First-principles data

EAM (force field) predicts that AgAl (space group P-6m2, #187) (remark: doubtful: it relaxed to a cell whose proportions differ from the given one's by over 8%) has a cell volume of 33.70 Å³ and a number of atoms in the cell of 2.

r²SCAN gives ZrCoSi (space group Pnma) a cell volume (Z = 4) of 175.5 Å³.

r²SCAN predicts that beryllium telluride (BeTe) (space group P42/mnm, #136) has a cell volume of 190.1 Å³, a number of atoms in the cell of 8 and a volume per atom of 23.76 Å³.

r2SCAN+U predicts that K3Ni2F8 (space group Amm2, #38) has a cell volume (Z = 8) of 1447 Å³.

GGA-PBEsol gives MgCd4Se5 (space group R3m, #160) a cell volume (hexagonal axes) of 831.7 Å³, a number of formula units Z of 3 and a volume per atom of 27.72 Å³.

GGA-PBEsol predicts that LaPtGe2 (space group P21/m, #11) has a cell volume of 165.1 Å³ and a number of formula units Z of 2.

DFT-LDA gives hcp rubidium (space group P63/mmc, #194) a cell volume of 156.4 Å³ and a number of atoms in the cell of 2.

r²SCAN gives Zr3C (space group Fddd, #70) a cell volume of 1245 Å³ and a number of atoms in the cell of 64.